formula & space group & system & method & remark & result \\
\hline
NbNi$_{4}$P$_{2}$ & P4$_{2}$/mnm & - & DFT (r2SCAN) & - & bulk modulus 230 GPa \\
CaTiVIr$_{2}$ & I$\bar{4}$m2 & - & DFT (r2SCAN) & - & net magnetic moment 0.00 μB/atom \\
SnO & Pmn2$_{1}$ & p-type carriers & HSE06 + SOC & - & Seebeck coefficient at 900 K (doping 1e+18 per cm³) 682 μV/K; Seebeck coefficient at 900 K (doping 1e+19 per cm³) 484 μV/K; Seebeck coefficient at 900 K (doping 1e+20 per cm³) 288 μV/K; Seebeck coefficient at 900 K (doping 1e+21 per cm³) 123 μV/K \\
BiTiO$_{3}$ & P6$_{3}$/mmc & - & DFT (r2SCAN) & - & reflectance at 589 nm 15.11 %; refractive index at 589 nm 1.008; extinction coefficient at 589 nm 0.847; refractive index at 193 nm 2.214; extinction coefficient at 193 nm 1.539 \\
monolayer WSeTe stacked on monolayer Mo$_{x}$W$_{1-x}$S$_{2}$ (x = 0.25) & - & - & r²SCAN+rVV10 with HSE06 band edges & this method failed a lab check: barrier for holes & hole barrier from the lower sheet into the upper -1.25 eV \\
Lu$_{2}$OSeF$_{2}$ & R$\bar{3}$m & biaxially strained by +1% in the (11$\bar{2}$0) plane & DFT-PBEsol & - & computed band gap 2.52 eV \\
C$_{21}$H$_{23}$NO$_{5}$S & P1 & - & hybrid DFT (HSE06) & - & computed least direct gap 4.08 eV; computed band gap with spin-orbit coupling 4.06 eV \\
BaZrTi$_{2}$O$_{7}$ & C2 & - & rigid-ion Morse (force field) & - & shear modulus (Hill average) 48.47 GPa; Young's modulus (Hill average) 124.5 GPa; Poisson's ratio (Hill average) 0.285; longitudinal speed of sound in a polycrystal 6.100 km/s; transverse speed of sound in a polycrystal 3.346 km/s; elastic Debye temperature 448.2 K \\
HgCd2SeS2 & Cmc21 & S vacancy & r²SCAN+rVV10 with HSE06 band edges & further charges may be stable & transition level above valence band (+2/0) 0.63 eV; transition level below conduction band (+2/0) 0.76 eV \\
Mg$_{5}$HfPd$_{6}$ & Immm & - & DFT (r2SCAN) & - & reflectance (450 nm) 52 %; reflectance (550 nm) 61 %; reflectance (633 nm) 64 %; reflectance (650 nm) 67 % \\
Hf3ZrBi2P2 & P3m1 & - & DFT (r2SCAN) & - & nearest neighbours (Hf–P) 2.57 Å; nearest neighbours (Zr–P) 2.60 Å; nearest neighbours (Hf–Bi) 3.00 Å \\
SnPb2SSeTe & Amm2 & - & DFT-PBEsol & - & volume 28.6 Å³/atom \\